Formula, Symmetry, Method, Calculated band gap E_g [eV]
Na6BaI8, Fm-3m, r2SCAN+rVV10, 4.31